When KBaPuBr6 (P42nm) is calculated with r²SCAN+U, the absolute value of the nuclear quadrupole coupling constant of barium is 17.4 MHz and the position of the highest-frequency peak in the barium NQR spectrum is 9.15 MHz. We ran DFT-PBEsol on SnPbAuI7 (P1) and found that its lowest q = 0 optical phonon frequency ν_opt (minus sign if imaginary) is 22.73 cm-1.